Formula	Space group	Case	Method	Remark	Result
Sc2ZrZn9	R-3m, rhombohedral	-	DFT (r2SCAN)	-	Sc 3d orbital occupancy per atom 2.2; mean energy of the filled scandium 3d states measured from the Fermi level -1.44 eV; Zr 4d orbital occupancy per atom 3.7; mean energy of the filled zirconium 4d states measured from the Fermi level -1.62 eV; Zn 3d orbital occupancy per atom 10; mean energy of the filled zinc 3d states measured from the Fermi level -7.60 eV
CuIrO4	Cmmm	(110) surface, ending in half a plane of Cu over O	DFT (r2SCAN)	-	specific surface energy 1.17 J/m2
Fe3OF7	Cc	-	r2SCAN+U	-	first-neighbor distance r(Fe–O) 1.89 Å; first-neighbor distance r(Fe–F) 1.92 Å
Ti5Pt3	P63/mcm, hexagonal	neutral Ti-site vacancy (15-fold site), 32-atom cell, Ti-rich	DFT (PBEsol)	-	formation energy E_f 3.33 eV
I41/amd ZrSiO4(110) on Im-3m Mo(110)	-	-	r2SCAN+rVV10	this method missed its lab check	bulk static εzz of the film material (z along the film normal) 12.5; bulk-crystal electronic permittivity of the film material in the film's out-of-plane direction 3.83
GdFeO3-type barium zirconium trisulfide	-	interstitial H atom, in the growth that favours it most	r2SCAN+rVV10 with HSE06 band edges	-	defect formation energy ΔHD,q (q = +1, EF = EV) -0.27 eV; defect formation energy ΔHD,q (q = 0, EF = EV) 1.54 eV; defect formation energy ΔHD,q (q = -1, EF = EV) 3.88 eV
LiNb3O8 (lithium triniobate)	Cm, monoclinic	-	DFT (r2SCAN)	-	Nb 4d orbital occupancy per atom 2.5; niobium 4d band centre (filled states only, valence band top at zero) -3.86 eV; O 2p orbital occupancy per atom 4.8; oxygen 2p band centre (filled states only, valence band top at zero) -2.55 eV
HfRhIrIn	F-43m, cubic	-	DFT (r2SCAN)	-	unscreened Drude plasma energy 4.49 eV; lowest plasmon excitation energy 14.27 eV; solar absorptance of an opaque sample 50 %; VLT (10 nm film) 34 %; average interband dielectric loss factor ε″ over the 800–2500 nm band 22
Ba3TiS5	I4/mcm, tetragonal	Al atom occupying a Ti lattice site	r2SCAN+rVV10 with HSE06 band edges	further charges may be stable	no-phonon line energy for electron trapping by the defect in charge state 0 1.98 eV; reorganization energy for electron capture by the q = 0 defect 0.53 eV; average phonon energy ⟨ħω⟩ for electron trapping at a defect of charge 0 23 meV; lower-bound estimate of the Huang–Rhys parameter S for electron trapping in charge state 0 23.2; classical nonradiative multiphonon (NMP) barrier for electron capture in charge state 0 0.99 eV; PL band maximum ħω_max for radiative capture of a CBM electron in charge state 0 1.45 eV
Na2TlAgF6	R3, rhombohedral	-	DFT (r2SCAN)	-	V/N 14.9 Å³/atom
Sc4Pt3Au	R-3m	-	DFT (r2SCAN)	-	V/N 18.1 Å³/atom
PdFeO2	R-3m, rhombohedral	-	DFT (r2SCAN)	doubtful: the cell may not be fully relaxed	ρ_calc 7.474 g/cc; average nearest-neighbor distance 1.962 Å; lattice constant a 2.864 Å; c lattice constant 18.23 Å; mean Fe-site bond distance (CN = 6) 1.945 Å